DFT results

## trigonal TiW3Al2C2 [P3m1]
r²SCAN results
cell volume V (8 atoms): 105.8 Å³

## rhombohedral KCaI3 [R-3]
r²SCAN+rVV10 results
cell volume V (hexagonal axes, Z = 6): 1314 Å³
volume per atom: 43.80 Å³

## hexagonal Mg3Ti2B10 [P6/mmm]
r²SCAN results
unit-cell volume (Z = 1): 137.1 Å³

## cubic CoF2 [Fm-3m]
HSE results
unit cell volume: 124.6 Å³
number of atoms in the cell: 12
volume per atom: 10.38 Å³

## tetragonal CrMoPt4 [P4/mmm]
MACE-MPA-0 (machine-learned potential) results
cell volume: 90.17 Å³
number of atoms in the cell: 6

## rhombohedral ZrGa8C7 [R-3m]
r²SCAN results
conventional cell volume (hexagonal axes, Z = 3): 592.3 Å³
volume per atom: 12.34 Å³

## BeZnSeTe [Pmm2]
HSE results
volume of the conventional unit cell: 90.79 Å³
number of atoms in the cell: 4
volume per atom: 22.70 Å³

## cubic perovskite PbVO3
GGA-PBEsol results
remark: doubtful
unit cell volume: 56.89 Å³
number of atoms in the cell: 5

## PbGe5 [P63mc]
r²SCAN results
cell volume V (12 atoms): 307.6 Å³

## La25Ti [P63/m]
r²SCAN results
cell volume V: 1926 Å³
number of atoms in the cell: 52

## tetragonal BaSrZr2O6 [I-42m]
MACE-MPA-0 (machine-learned potential) results
volume of the conventional unit cell: 298.2 Å³
number of formula units Z: 2
volume per atom: 14.91 Å³

## hexagonal Zr3CrAl3Ge2 [P-62m]
r²SCAN results
unit-cell volume (9 atoms): 157.0 Å³